{"formula": "Ba₂HfO₄", "sg": "I4/mmm", "xc": "TASK", "TASK-calculated energy separation between the lowest direct gap and the fundamental gap [eV]": 0.16}
{"formula": "PtSeS", "sg": "P3m1", "xc": "TASK", "TASK-calculated energy separation between the lowest direct gap and the fundamental gap [eV]": 0.47}